Calculated properties

## monoclinic Rb2SrBeH6 (P21)
r²SCAN results
energy relative to competing phases: 34 meV atom⁻¹
cohesive energy E_c: 2.53 eV atom⁻¹

## triclinic TcCCl7 (P-1)
r2SCAN+rVV10 results
energy relative to competing phases: 6 meV atom⁻¹

## triclinic NaV2O5 (P-1)
r²SCAN results
energy relative to competing phases: 8 meV atom⁻¹

## TmPtGe2 (Immm)
r²SCAN results
remark: with spin-orbit coupling
energy relative to competing phases: 41 meV atom⁻¹

## monoclinic La2NiSnS6 (P21/c)
r2SCAN+rVV10 results
energy relative to competing phases: 46 meV atom⁻¹

## tetragonal AgAlPo2 (I-42d)
HSE06+D3 results
remark: with spin-orbit coupling
energy relative to competing phases: 78 meV atom⁻¹

## Sr2SnBi2 (Immm)
r2SCAN+rVV10 results
remark: with spin-orbit coupling
energy relative to competing phases: 44 meV atom⁻¹

## AlSi5B23 (P1)
r2SCAN+rVV10 results
energy relative to competing phases: 19 meV atom⁻¹

## V3W5Cu2 (P4/nmm)
r²SCAN results
energy relative to competing phases: 21 meV atom⁻¹

## Ca2Pd2Bi (Immm)
r²SCAN results
remark: with spin-orbit coupling
energy relative to competing phases: 55 meV atom⁻¹